Within SevenNet-l3i5 (machine-learned potential), Hf2MnRh (P4/mmm) (+1.6% uniaxial strain along [110], other dimensions held) is found to have a softest optical mode frequency at q = 0 (negative if unstable) of 27.82 cm⁻¹.
Within GGA-PBEsol, InGa2N3 (I-4m2) is found to have a softest optical mode frequency at q = 0 (negative if unstable) of 122.2 cm⁻¹, an average lattice thermal conductivity at 300 K of 82.17 W/m-K, a lattice thermal conductivity κ⊥ (normal to c) at 300 K of 94.96 W/m-K and an isotopically pure lattice thermal conductivity κ_pure at 300 K, averaged over x, y and z of 90.96 W/m-K.
Within HSE06+D3, 1T-platinum disulfide (P-3m1) is found to have a softest optical mode frequency at q = 0 (negative if unstable) of 326.8 cm⁻¹.
Within PET-OMAD-S+D3(BJ) (machine-learned potential), W2Mo2S7Se (P3m1) (-1.5% biaxial strain in the (0001) plane) is found to have a softest optical mode frequency at q = 0 (negative if unstable) of 23.71 cm⁻¹.
CuCNO (P6_3mc) was studied in r²SCAN (remark: doubtful: two programs disagree under PBEsol), where its softest optical mode frequency at q = 0 (negative if unstable) equals -95.17 cm⁻¹.
TiHfV2N4 (P3m1) was studied in GGA-PBEsol, where its softest optical mode frequency at q = 0 (negative if unstable) equals 125.1 cm⁻¹, its basal-plane resistivity due to electron-phonon scattering at 300 K equals 77.60 uOhm cm, its phonon-limited resistivity along the c axis at 300 K equals 43.13 uOhm cm, its total EPC strength λ equals 0.959 and its electronic mean free path ℓ at 300 K equals 2.175 nm.
Be4SO7 (F-43m) was studied in r²SCAN, where its softest optical mode frequency at q = 0 (negative if unstable) equals 190.6 cm⁻¹, its average lattice thermal conductivity at 300 K equals 45.51 W/m-K and its isotopically pure lattice thermal conductivity κ_pure at 300 K, averaged over x, y and z equals 45.66 W/m-K.
Fe5GaAl4 (P4/mmm) was studied in MACE-MPA-0 (machine-learned potential), where its softest optical mode frequency at q = 0 (negative if unstable) equals 97.25 cm⁻¹.
Within LDA, CuAu-type copper indium sulfide is found to have a softest optical mode frequency at q = 0 (negative if unstable) of 67.81 cm⁻¹.
Within HSE06, LaCuS2 (P3m1) (+1.5% shear strain between [0001] and [1-100]) is found to have a softest optical mode frequency at q = 0 (negative if unstable) of 43.35 cm⁻¹.
Within MACE-MPA-0 (machine-learned potential), BaAuO2 (P63/mmc) (+2.25% shear strain between [0001] and [11-20]) is found to have a softest optical mode frequency at q = 0 (negative if unstable) of 27.50 cm⁻¹.
Within HSE06, LaAg3Zn2 (P6/mmm) is found to have a softest optical mode frequency at q = 0 (negative if unstable) of 39.69 cm⁻¹.